crystal, symmetry, theory, result
rhombohedral CdHg2Zn2Te5, #160, GGA-PBEsol, unit cell volume (hexagonal axes) 952.8 Å³; number of atoms in the cell 30; volume per atom 31.76 Å³
cubic VRuAuZn, #216, MACE-MPA-0 (machine-learned potential), unit cell volume 233.8 Å³; number of atoms in the cell 16
hexagonal RbBC, #194, PET-MAD-S 1.6 (machine-learned potential), unit cell volume 76.49 Å³; number of formula units Z 2
AgMgRhH6, F-43m, mBEEF, unit cell volume (Z = 4) 310.0 Å³
cubic Laves phase HfZn2, -, r²SCAN, unit cell volume (24 atoms) 386.9 Å³
MoPt5Cu4, P4/mmm, SevenNet-0 (machine-learned potential), unit cell volume 142.9 Å³; number of atoms in the cell 10
fcc La, Fm-3m, GGA-PBEsol, unit cell volume 136.7 Å³; number of atoms in the cell 4
perovskite holmium scandium oxide, -, r²SCAN, unit cell volume 242.0 Å³; number of formula units Z 4
rhombohedral Li2BeTc4N8, #166, r²SCANh, unit cell volume (hexagonal axes) 829.8 Å³; number of formula units Z 6; volume per atom 9.220 Å³
tetragonal CsCd2Zn2As3, #99, r²SCAN+rVV10, unit cell volume (8 atoms) 200.0 Å³
orthorhombic Sr2CdO3, #71, MACE-MPA-0 (machine-learned potential), unit cell volume (12 atoms) 193.2 Å³
orthorhombic LuFe2BC, #63, r²SCAN, unit cell volume (Z = 4) 226.8 Å³
orthorhombic Cs4Mg2Pb2AsP3, #42, GGA-PBEsol, unit cell volume 1536 Å³; number of formula units Z 4
TiRuRhIn, F-43m, r²SCAN, unit cell volume 245.8 Å³; number of atoms in the cell 16
Fe5GaB2, I4/mcm, r²SCAN, unit cell volume (32 atoms) 329.0 Å³; volume per atom 10.28 Å³
triclinic Li2Fe2(SO4)2F3, #1, r²SCAN+U, unit cell volume 183.4 Å³; number of atoms in the cell 17